DFT results

[PET-OMAD-S (machine-learned potential)] Cu2HgSiS4 (space group I-42m, No. 121): cell volume V = 299.9 Å³, number of atoms in the cell = 16
[HISS+SOC] PdAu6In (space group I4/mmm, No. 139): volume of the unit cell (16 atoms) = 276.8 Å³
[r²SCAN+rVV10] C7N2S2F5 (space group C2/c): unit cell volume = 1655 Å³, number of formula units Z = 8, volume per atom = 12.93 Å³
[DFT-r2SCAN] Rh2FeAl (space group P4/mmm): volume of the conventional unit cell = 52.92 Å³, number of atoms in the cell = 4, volume per atom = 13.23 Å³
[MACE-MPA-0 (machine-learned potential)] MgCuZn2O4 (space group Pm, No. 6): unit-cell volume (8 atoms) = 97.97 Å³, volume per atom = 12.25 Å³
[DFT-r2SCAN] CaZr2Co2 (space group I4/mmm): cell volume = 197.8 Å³, number of atoms in the cell = 10
[DFT-r2SCAN] Ba2AgInO4 (space group P4/mmm): cell volume = 148.7 Å³, number of formula units Z = 1
[DFT-PBEsol] GaB2P3 (space group P3m1, No. 156): unit cell volume (Z = 1) = 84.82 Å³